First-principles data

## Ti3W(PO4)6 (space group R3), O vacancy, site 9b at 0.02 0.82 0.05, in the growth that favours it most
r2SCAN with HSE06 band edges results
remark: further charges may be stable
defect formation energy with E_F halfway between the VBM and CBM: 0.60 eV

## BaCa2Ga2 (space group C2/m)
r²SCAN results
formation energy: -0.4 eV/atom